{"compound": "Al8 Mo1 Ni1 Ta2", "space_group": "P3m1, trigonal", "method": "PBEsol", "unit cell volume [Å³]": 178.2, "number of formula units Z": 1, "volume per atom [Å³]": 14.85}
{"compound": "In2NP", "space_group": "P3m1", "method": "MACE-MPA-0 (machine-learned potential)", "unit cell volume [Å³]": 82.42, "number of formula units Z": 1}
{"compound": "La2Ni", "space_group": "I4/mcm", "method": "r2SCAN+rVV10", "unit cell volume [Å³]": 316.7, "number of formula units Z": 4}
{"compound": "Mo1 Si4 W1", "space_group": "P6_222, hexagonal", "method": "PBE", "unit-cell volume [Å³]": 245.0, "number of formula units Z": 3, "volume per atom [Å³]": 13.61}
{"compound": "Al1 Co1 Fe2", "space_group": "Immm, orthorhombic", "method": "r2SCAN", "unit cell volume (8 atoms) [Å³]": 94.88, "volume per atom [Å³]": 11.86}
{"compound": "Mn1 O6 Ti2", "space_group": "I4_1/amd, tetragonal", "method": "HSE06", "cell volume V [Å³]": 393.5, "number of atoms in the cell": 36}
{"compound": "Ag1 Nb1 O3", "space_group": "P4mm, tetragonal", "method": "r2SCAN", "unit cell volume [Å³]": 62.73, "number of formula units Z": 1, "volume per atom [Å³]": 12.55}
{"compound": "Cl2 Cs1", "space_group": "I4/mmm, tetragonal", "method": "r2SCAN", "volume of the conventional unit cell [Å³]": 473.4, "number of atoms in the cell": 12, "volume per atom [Å³]": 39.45}
{"compound": "BaPbHgO2Cl2", "space_group": "Cm", "method": "PBEsol", "unit cell volume [Å³]": 318.7, "number of atoms in the cell": 14}
{"compound": "Al2 As5 B1 Ga1 In1", "space_group": "R3m, rhombohedral", "method": "r2SCAN", "unit cell volume (hexagonal axes, Z = 3) [Å³]": 664.1}
{"compound": "Cs2HgSn3Se8", "space_group": "P212121", "method": "r2SCAN", "volume of the unit cell (Z = 4) [Å³]": 1983}
{"compound": "Ge1 Ir1 Tb1", "space_group": "Pnma, orthorhombic", "method": "r2SCAN", "unit cell volume [Å³]": 224.9, "number of formula units Z": 4}
{"compound": "Ag1 Au1 Ba2 P2", "space_group": "P-6m2, hexagonal", "method": "PET-OMat-S (machine-learned potential)", "conventional cell volume (Z = 1) [Å³]": 159.0, "volume per atom [Å³]": 26.50}
{"compound": "PbRu2SnO6", "space_group": "P4/mmm", "method": "SevenNet-l3i5 (machine-learned potential)", "volume of the unit cell [Å³]": 126.6, "number of atoms in the cell": 10}
{"compound": "C2 Hf1 N2 Nb3", "space_group": "Pmmm, orthorhombic", "method": "PET-MAD-S 1.6 (machine-learned potential)", "unit cell volume [Å³]": 90.61, "number of formula units Z": 1}
{"compound": "Mg5NpN5", "space_group": "C2/m", "method": "r2SCAN", "volume of the conventional unit cell [Å³]": 265.3, "number of atoms in the cell": 22}